Computed values

At the r2SCAN level, Co5Ni2Ge4 [P3m1] shows a unit-cell volume of 134.2 Å³ and a number of atoms in the cell of 11. According to r2SCAN+rVV10+SOC, RuCu2Al3 [P4/mmm] has a unit-cell volume of 78.00 Å³ and a number of formula units Z of 1. According to r2SCAN, NaBO2 [R-3c] has a unit cell volume (hexagonal axes, 72 atoms) of 769.0 Å³ and a volume per atom of 10.68 Å³. According to HSE06, BaAg2As4 [Fddd] has a unit cell volume (Z = 8) of 1430 Å³. At the r2SCAN+rVV10 level, CsCl-type LaTl [Pm-3m] shows a unit cell volume of 61.70 Å³ and a number of atoms in the cell of 2. According to r2SCAN, AlIn2B3P3Sb3 [P31m] has a cell volume V (12 atoms) of 252.2 Å³. At the r2SCAN level, MnAs2 [Pnnm] shows a cell volume V of 111.2 Å³ and a number of atoms in the cell of 6. At the r2SCAN+D4 level, AgTe2 [P-3m1] shows a unit-cell volume of 78.87 Å³ and a number of atoms in the cell of 3. At the PBEsol level, InGaP2 [P3m1] shows a unit cell volume of 90.59 Å³ and a number of formula units Z of 1. At the PET-OMAD-S (machine-learned potential) level, Mg3Se2S [Imm2] shows a conventional cell volume (12 atoms) of 298.7 Å³. According to PBE+D3, BP [Fm-3m] has a unit cell volume of 78.92 Å³, a number of formula units Z of 4 and a volume per atom of 9.865 Å³. At the r2SCAN+U level, Ba2NpMoO6 [I4/m] shows a volume of the conventional unit cell (20 atoms) of 304.8 Å³ and a volume per atom of 15.24 Å³. According to r2SCAN, tetragonal TlSe has a volume of the conventional unit cell of 470.1 Å³, a number of formula units Z of 8 and a volume per atom of 29.38 Å³. According to PBEsol, NiIrIn3 [P2_1/m] has a unit-cell volume (Z = 2) of 183.4 Å³. According to PBE, Ba2YAuPb2 [P-4m2] has a cell volume (Z = 1) of 209.5 Å³. According to r2SCAN+U, FeP2O7 [P2_1] has a conventional cell volume of 271.6 Å³, a number of formula units Z of 2 and a volume per atom of 13.58 Å³. At the r2SCAN+rVV10 level, SnSb2S2Te2 [R3m] shows a volume of the unit cell (hexagonal axes) of 594.1 Å³ and a number of atoms in the cell of 21. At the r2SCAN level, tetragonal LaPt2Ge2 shows a cell volume V of 194.7 Å³ and a number of formula units Z of 2. At the r2SCAN+SOC level, Zn2Ge2P3Bi [C2] shows a volume of the unit cell (16 atoms) of 357.5 Å³. At the HISS level, LaYO3 [C2/m] shows a volume of the unit cell (Z = 4) of 298.4 Å³ and a volume per atom of 14.92 Å³. At the LDA level, Sr2PbSe3 [P-3m1] shows a cell volume V (6 atoms) of 171.0 Å³. According to PBEsol, CsMoO3F [P-42_1m] has a volume of the unit cell of 392.2 Å³ and a number of formula units Z of 4. At the PBEsol level, Pb2Sn2S3Se [P4mm] shows a unit cell volume of 203.2 Å³, a number of formula units Z of 1 and a volume per atom of 25.40 Å³. According to r2SCAN, SrPbMgH6 [P3m1] has a conventional cell volume of 111.9 Å³ and a number of formula units Z of 1.